First-principles data

We ran DFT (PBEsol) on AgF2H (space group P63/mmc, No. 194) ([1-100], [0001] shear strain component = +1.5%) and found that its energy relative to the unstrained cell is 0.035 meV/atom and its shear stress is 0.055 GPa. We ran r2SCAN meta-GGA on Sr4TiOsO8 (space group Cmmm) and found that its Curie temperature is 132 K, its mean field temperature is 176 K, its Curie Weiss temperature is 176 K and its magnon bandwidth is 72 meV.